DFT results

[Boltzmann equation in r²SCAN+U] infinite-layer CaCuO₂, temperature: 300 (remark: without scattering by spins): average lattice thermal conductivity at room temperature (r2SCAN+U) = 10.0 W/(m·K), minimum over directions of the lattice thermal conductivity κl at room temperature from Boltzmann transport using r2SCAN with a Hubbard U correction = 7.59 W/(m·K), κL,max/κL,min at room temperature from the r²SCAN+U phonon BTE = 1.48